Calculated properties

crystal; space group; system; method; remark; result
Ca4Ni3(CN)2C; C2/m; -; DFT (r2SCAN); -; resistivity times mean free path along worst axis 89.6 ×10⁻¹⁶ Ω m²
Ga₂Ba₅As; No. 140; -; DFT (r2SCAN); -; net moment 0.3 μB per atom
RhHgF₆; No. 148; -; r2SCAN and HSE06; -; highest polar longitudinal frequency 650 cm-1
Ag₄SiO₄ (silver orthosilicate); No. 86; Si interstitial; r2SCAN with HSE06 band edges; further charges may be stable; "unpaired electrons (charge +4) 0.00; unpaired electrons (charge +3) 1; unpaired electrons (charge +2) 0.00; unpaired electrons (charge 0) 0.00"
weberite-type AlNiAg₂F₇; -; -; r2SCAN+U; -; "hole mass (along b) 11 m_e; hole mass (along a) 27 m_e"
FrPdF5; Imma; -; DFT (r2SCAN); -; "mean Bader basin volume (Fr) 37.2 Å³; mean Bader basin volume (Pd) 10.7 Å³; mean Bader basin volume (F) 15.8 Å³"
BiY₂Se; No. 194; (21-30) face; DFT (r2SCAN); -; surface energy 0.8 J/m²
MoKCsF₆; No. 163; -; r2SCAN+U; -; site moments (Mo) 1.12 μB
MgCa₄Si₂N₆; No. 70; -; DFT (r2SCAN); -; "field gradient Vzz (Mg) 5.19 ×10²¹ V/m²; field gradient's asymmetry (Mg) 0.10; quadrupole coupling size (Mg) 25.0 MHz; highest NQR line (Mg) 7.48 MHz; field gradient Vzz (Si) 2.83 ×10²¹ V/m²; field gradient's asymmetry (Si) 0.61"
full-Heusler SnHfNi₂; No. 225; -; DFT (r2SCAN); -; "unscreened plasma energy of free electrons 4.14 eV; lowest plasmon 17.80 eV; sunlight absorbed by an opaque piece 52 %; daylight through a 10 nm film 28 %; mean interband ε2 from 800 to 2500 nm 19"
La2NiIr3; R-3m; -; DFT (r2SCAN); -; resistivity times mean free path along worst axis 17.6 ×10⁻¹⁶ Ω m²
Al₉Pd₃Sc₂; No. 15; -; DFT (r2SCAN); metallic, and in good metals electrons carry most of the heat; "bulk over shear modulus 1.58; longitudinal sound speed 6.77 km/s; transverse sound speed 3.97 km/s; mean sound speed 4.40 km/s; Debye temperature 518 K; minimum lattice thermal conductivity 1.3 W/(m K)"
CuLaBaSe₃; No. 62; -; r2SCAN+rVV10; -; "electron density of states mass 0.97 m_e; effective density of conduction states at 300 K 2.4e+19 per cm³; distance to the next conduction band 0.25 eV; hole mass 1.1 m_e; hole density of states mass 1.0 m_e; effective density of valence states at 300 K 2.6e+19 per cm³"
Na2(NH3)3BC3N3; Cmc21; -; hybrid DFT (HSE06); -; theoretical band gap 3.2 eV
AlZn₂Y₅; No. 140; -; DFT (r2SCAN); -; "log moment slope with log volume 0.32; hydrostatic bulk modulus 54.8 GPa"
film of SrCN₂(01-12) (R-3m) on LaAlO₃(110) (Pm-3m), lattice match 2; -; -; r2SCAN+rVV10 with HSE06 band edges; -; "valence offset (film less substrate) 0.856 eV; conduction offset (film less substrate) 0.395 eV"
Sc₃LiRb₂S₆; No. 164; -; r2SCAN+rVV10; -; energy of formation -2.0 eV per atom
Au₃In/Si(110) interface; -; -; r2SCAN with HSE06 band edges; this method failed its lab check; "electron barrier 0.70 eV; hole barrier 0.42 eV"
Ti₇As₂S₂; No. 44; neutral S monovacancy, 33-atom host supercell; hybrid DFT (HSE06); -; density of states within about 0.4 eV of the Fermi level 0.503 states/eV per atom
FeAs₂O₆; No. 12; -; r2SCAN+U; -; "energy above hull 0.0 meV/atom; density 5.47 g/cm³"
Sb8Se9S3; P-1; (012) surface; r2SCAN+rVV10; -; surface energy 0.3 J/m²
Zn2GaSbO6; R3; -; r2SCAN shifted to the HSE06 gap; -; "onset of direct absorption at 1 per μm 4.04 eV; theoretical onset above band gap 0.61 eV; onset of direct absorption at 10 per μm 4.73 eV; direct absorption at 589 nm 0.00 per μm; efficiency of an ideal solar cell 0.5 μm thick by direct absorption 0.3 %"
RuBi2AlO6; R-3; -; PBEsol+DMFT; -; theoretical band gap 0.7 eV
In4PAsSb2; R3m; at 0.5 GPa; MACE-MPA-0+D3(BJ) (machine-learned potential); -; lowest optical phonon at the zone centre (negative if imaginary) 26.36 cm⁻¹
Ca3NiPd; P21/m; -; DFT (r2SCAN); -; "colour CIELAB (L*) 79; colour CIELAB (a*) 2; colour CIELAB (b*) 9; colour CIELAB (C*) 9"
Ag₃Pt₇; No. 38; B at an interstitial site; DFT (r2SCAN); -; "binding energy of one added B atom 1.06 eV; volume that one added B atom takes up 9.3 Å³; change of the cell's net moment with one B atom added 0.00 μB"
InMg₂PN₄; No. 31; -; DFT (r2SCAN); -; "mean phonon frequency (Mg) 344 cm-1; mean phonon frequency (In) 159 cm-1; mean phonon frequency (P) 547 cm-1; mean phonon frequency (N) 588 cm-1"
β-gallium oxyhydroxide; -; holes; HSE06 + SOC; -; "Seebeck coefficient at 900 K (doping 1e+18 per cm³) 878 μV/K; Seebeck coefficient at 900 K (doping 1e+19 per cm³) 680 μV/K; Seebeck coefficient at 900 K (doping 1e+20 per cm³) 482 μV/K; Seebeck coefficient at 900 K (doping 1e+21 per cm³) 291 μV/K"
InTl₂Cl₃; No. 63; -; r2SCAN+rVV10; -; energy of formation -1.1 eV per atom
Ga₂Cu₂Te₃Se; No. 5; -; DFT (r2SCAN); -; net moment 0.0 μB per atom
CrAlSe₃; No. 62; -; DFT (r2SCAN); -; "electron density of states mass 1.1 m_e; effective density of conduction states at 300 K 2.9e+19 per cm³; distance to the next conduction band of its spin 0.00 eV; distance to the conduction bottom of the other spin 0.73 eV; hole mass 4.9 m_e; hole density of states mass 5.1 m_e"
ordered Mg₀.₇₅Zn₀.₂₅O; No. 65; -; hybrid DFT (HSE06); -; energy of formation -2.5 eV per atom